Simulation summary

| formula | space group | functional | result |
|---|---|---|---|
| Pt3I8 | P41212 | r²SCAN+rVV10 | cell volume V 1458 Å³; number of atoms in the cell 44 |
| Ti3ZrS4O4 | Cm | SevenNet-0+D3(BJ) (machine-learned potential) | cell volume V 447.3 Å³; number of atoms in the cell 24 |
| ordered Na0.5Li0.5O | P63/mmc | r²SCANh | cell volume V (8 atoms) 79.52 Å³ |
| GaIn4Ba | Cmcm | r2SCAN | volume of the unit cell 670.6 Å³; number of atoms in the cell 24; volume per atom 27.94 Å³ |
| Au2NiPd | P4/mmm | EAM (force field) | volume of the unit cell (4 atoms) 59.77 Å³; volume per atom 14.94 Å³ |
| Sr2SbH | P4/nmm | PBEsol | cell volume 209.2 Å³; number of formula units Z 2; volume per atom 26.16 Å³ |
| C28H20N2O2S2 | P21/c | rVV10 | unit-cell volume (Z = 2) 1062 Å³ |
| Fr2Li3IBr4 | Cm | r²SCAN+D3(BJ)-ATM | conventional cell volume (20 atoms) 662.5 Å³ |
| Bi2CrCoO6 | P4mm | SevenNet-0 (machine-learned potential) | volume of the unit cell 121.9 Å³; number of atoms in the cell 10 |
| chalcopyrite copper indium diselenide | I-42d | MACE-MPA-0+D3(BJ) (machine-learned potential) | unit cell volume (16 atoms) 390.4 Å³; volume per atom 24.40 Å³ |
| InSc2N3 | Pmmm | PBEsol | volume of the conventional unit cell (Z = 2) 140.2 Å³ |
| GaCoFeV | P42/mmc | MACE-MPA-0 (machine-learned potential) | unit cell volume 94.80 Å³; number of atoms in the cell 8 |